DFT results

Compound & Space group & Theory & Remark & Result \\
\hline
Y2Ir3Al9 & Cmcm & r²SCAN & - & net moment per formula unit 0.00 μB \\
BiIrSe & P213 & r2SCAN+rVV10 & - & M_tot 0.00 μB per formula unit \\
Bi2Se5 & #59 & r2SCAN+D4 & - & magnetic moment per formula unit 0.00 μB \\
Sn3Sr2Li & #59 & PBE & - & total spin moment 0.00 μB/formula unit \\
AuSCl & P-1 & rev-vdW-DF2 & - & total spin moment per formula unit 0.00 μB \\
ZnAuPd2 & #123 & r²SCAN & - & magnetic moment 0.00 μB/formula unit \\
FeGa & Pm-3m & PBEsol & - & magnetic moment 0.67 μB per formula unit \\
ZrCu & #221 & PBE & doubtful & total spin moment per formula unit 0.20 μB \\
Al5CoPt4 & #123 & r²SCAN & another spin order may be lower & net moment 0.92 μB/formula unit \\
Fe4CaB4 & #86 & r²SCAN & - & magnetic moment 0.00 μB per formula unit \\
NiAg4Te4 & #2 & r2SCAN+rVV10 & - & net moment 0.00 μB/formula unit \\
HgCeK2F8 & #85 & r²SCAN & - & total magnetic moment 0.00 μB/formula unit \\
NaHf2N3 & Immm & r²SCAN & - & total spin moment 0.00 μB per formula unit \\
TiVMn2 & Fm-3m & r²SCAN & - & total magnetic moment 0.86 μB per formula unit \\
Be4Si2PN7 & C2 & r²SCAN & - & magnetic moment 0.00 μB/formula unit \\
Cu24OTe16 & #25 & r²SCAN & - & magnetic moment 0.00 μB per formula unit \\
Zr6In2C3Bi4 & #12 & r²SCAN & - & total magnetic moment 0.00 μB per formula unit \\
MgNaCl3 & #148 & r²SCAN & - & magnetic moment 0.00 μB per formula unit \\
IrFeMnO6 & #163 & r²SCAN & the magnetic order is undecided & total magnetic moment 6.00 μB per formula unit \\
ReWS4 & #187 & LDA (VWN) & - & total magnetic moment 0.00 μB per formula unit \\
GeAsS & #2 & r2SCAN+rVV10 & - & magnetic moment 0.00 μB per formula unit \\
AuSmAs2 & #62 & r²SCAN & 4f moments left out & magnetic moment 0.00 μB per formula unit \\
MnCu3Ge2 & P4mm & r2SCAN+rVV10 & - & magnetic moment 3.53 μB per formula unit \\
SnBeSb2 & #122 & r2SCAN+rVV10 & - & magnetic moment 0.00 μB/formula unit \\